Task: give the experimental result for Mo51.6Ru34.4B14 (amorphous, metallic glass).
Answer: Sommerfeld coefficient 4.1 ×10⁻⁴ k_B/K per atom

Q: What Sommerfeld coefficient has been measured for Cd85.1Yb14.9 (icosahedral quasicrystal)?
A: 1.3 ×10⁻⁴ k_B/K per atom.

Task: give the experimental result for Hf11Nb33Ta34Ti11Zr11 (Im-3m).
Answer: Sommerfeld coefficient 9.5 ×10⁻⁴ k_B/K per atom

Task: give the experimental result for Al72.5Mn17.4Si10.1 (polycrystal, α (1/1 crystalline approximant), approximate value).
Answer: Sommerfeld coefficient 0.7 ×10⁻⁴ k_B/K per atom